{"compound": "CaLa4As5", "space_group": "Immm", "method": "r²SCAN+rVV10", "stiffness coefficient c11 [GPa]": 106, "stiffness coefficient c12 [GPa]": 29.2, "stiffness coefficient c13 [GPa]": 61.9, "stiffness coefficient c22 [GPa]": 140, "stiffness coefficient c23 [GPa]": 30.6, "stiffness coefficient c33 [GPa]": 100}
{"compound": "Bi2GeSe4", "space_group": "R-3m, no. 166", "method": "r²SCAN+rVV10", "stiffness coefficient c11 [GPa]": 93.0, "stiffness coefficient c12 [GPa]": 24.2, "stiffness coefficient c13 [GPa]": 22.0, "stiffness coefficient c33 [GPa]": 44.1, "stiffness coefficient c44 [GPa]": 22.5, "stiffness coefficient c14 [GPa]": 10.5}
{"compound": "YZn3", "space_group": "Pnma", "method": "DFT-r2SCAN", "stiffness coefficient c44 [GPa]": 45.5, "stiffness coefficient c55 [GPa]": 47.0, "stiffness coefficient c66 [GPa]": 62.2}
{"compound": "Cu2MnSnSe3S", "space_group": "Cm", "method": "DFT-r2SCAN", "stiffness coefficient c44 [GPa]": 30.6, "stiffness coefficient c55 [GPa]": 30.7, "stiffness coefficient c66 [GPa]": 12.5, "stiffness coefficient c15 [GPa]": -0.1, "stiffness coefficient c25 [GPa]": 0.1, "stiffness coefficient c35 [GPa]": 0.1}
{"compound": "Ho2FeGa8", "space_group": "P4/mmm, no. 123", "method": "DFT-r2SCAN", "stiffness coefficient c11 [GPa]": 159, "stiffness coefficient c12 [GPa]": 30.7, "stiffness coefficient c13 [GPa]": 47.1, "stiffness coefficient c33 [GPa]": 159, "stiffness coefficient c44 [GPa]": 50.5, "stiffness coefficient c66 [GPa]": 47.5}
{"compound": "Nb8Ir", "space_group": "Fmmm, no. 69", "method": "DFT-r2SCAN", "stiffness coefficient c44 [GPa]": 59.5, "stiffness coefficient c55 [GPa]": 87.5, "stiffness coefficient c66 [GPa]": 41.9}
{"compound": "Li2Si3O7", "space_group": "Pbcm, no. 57", "method": "DFT-r2SCAN", "stiffness coefficient c11 [GPa]": 115, "stiffness coefficient c12 [GPa]": 39.2, "stiffness coefficient c13 [GPa]": 59.3, "stiffness coefficient c22 [GPa]": 129, "stiffness coefficient c23 [GPa]": 38.7, "stiffness coefficient c33 [GPa]": 165}
{"compound": "NdGeBO5", "space_group": "P2_1/c, no. 14", "method": "DFT-r2SCAN", "stiffness coefficient c11 [GPa]": 210, "stiffness coefficient c12 [GPa]": 99.8, "stiffness coefficient c13 [GPa]": 89.6, "stiffness coefficient c22 [GPa]": 233, "stiffness coefficient c23 [GPa]": 98.1, "stiffness coefficient c33 [GPa]": 238}
{"compound": "BaMnS2", "space_group": "Cmcm", "method": "r²SCAN+rVV10", "stiffness coefficient c44 [GPa]": 9.5, "stiffness coefficient c55 [GPa]": 27.1, "stiffness coefficient c66 [GPa]": 45.3}
{"compound": "SrMg11Au", "space_group": "C2/m, no. 12", "method": "DFT-r2SCAN", "stiffness coefficient c44 [GPa]": 37.5, "stiffness coefficient c55 [GPa]": 23.3, "stiffness coefficient c66 [GPa]": 18.1, "stiffness coefficient c15 [GPa]": 1.2, "stiffness coefficient c25 [GPa]": -5.6, "stiffness coefficient c35 [GPa]": -0.9}
{"compound": "ScV3O9", "space_group": "C2/c, no. 15", "method": "DFT-r2SCAN", "stiffness coefficient c11 [GPa]": 55.3, "stiffness coefficient c12 [GPa]": 22.7, "stiffness coefficient c13 [GPa]": 11.0, "stiffness coefficient c22 [GPa]": 80.2, "stiffness coefficient c23 [GPa]": 29.3, "stiffness coefficient c33 [GPa]": 57.8}
{"compound": "Ca3Cu2O5", "space_group": "Immm, no. 71", "method": "DFT-r2SCAN", "stiffness coefficient c44 [GPa]": 123, "stiffness coefficient c55 [GPa]": 43.3, "stiffness coefficient c66 [GPa]": 41.6}